{"formula": "FrVS2O8", "sg": "P-3, no. 147", "xc": "r2SCAN + spin-orbit coupling", "spin-only saturation magnetization μ₀M_s [T]": 0.12}
{"formula": "orthorhombic ZnSb", "sg": "Pbca", "case": "on the r2SCAN structure", "xc": "PBE0", "computed bandgap [eV]": 1.11, "experiment": "band gap 0.5 eV (298 K)"}